DFT results

CrPd₆In [No. 123], +0.5% axial strain in the [100] direction by DFT-PBEsol => magnetic moment 0.0 μB/atom
C10H13ClO2 [P21] by r²SCAN+rVV10 => electron effective mass m* 6.50 m0
antifluorite Mg₂C by DFT (r2SCAN) => shortest Mg–C distance 2.35 Å
SrCeCuSe2S [Cmcm] by r²SCAN+rVV10 => average Bader charge of Sr 1.54 e, average Bader charge of Ce 1.78 e, average Bader charge of Cu 0.33 e, average Bader charge of Se -1.19 e, average Bader charge of S -1.26 e
YScSi [No. 129] by HSEsol => second-order elastic constant C33 203.8 GPa, second-order elastic constant C44 59.71 GPa, Poisson's ratio (Hill) 0.204, longitudinal sound velocity v_l (polycrystalline) 6.475 km s⁻¹, transverse sound velocity v_t of the polycrystalline aggregate 3.947 km s⁻¹, θ_D from the mean sound velocity 461.4 K
rutile MgF₂, F-site vacancy by hybrid DFT (HSE06) => (1+/0) level relative to the valence band maximum 7.05 eV, (1+/0) level's depth below the conduction band minimum 2.42 eV, (0/1−) level relative to the valence band maximum 8.19 eV, (0/1−) level's depth below the conduction band minimum 1.28 eV
D024 TiNi₃ by DFT (r2SCAN) => stiffness matrix element C11 370 GPa, stiffness matrix element C12 148 GPa, stiffness matrix element C13 123 GPa, stiffness matrix element C33 401 GPa, stiffness matrix element C44 92.3 GPa
KPt3AlO8 [Cm] by r²SCAN shifted to the HSE06 gap => refractive index along the c axis at 589 nm 2.36, index of refraction for 589 nm light polarized perpendicular to the bc-plane 2.54, n (E ∥ b, λ = 589 nm) 2.57
Zn(0001)–CeO₂(111) (fluorite structure) interface by r²SCAN+rVV10 with HSE06 band edges => φ_Bn 0.84 eV
K₂Se₃(010) deposited on SnO(001) by r²SCAN+rVV10 with HSE06 band edges => valence-band edge of K₂Se₃ above that of SnO -0.26 eV, conduction-band edge of K₂Se₃ above that of SnO 0.98 eV
WO₃ [No. 167], (10-11)-oriented surface, terminated by half a layer of O over O and W, from the bulk band edges by DFT (r2SCAN) => surface electron affinity 7.9 eV; vs lab value: WO3 (P21/c): surface electron affinity = 6.4 eV
Tl₂UO₆ [No. 150], (10-10)-oriented surface by DFT (r2SCAN) => specific surface energy 0.7 J/m²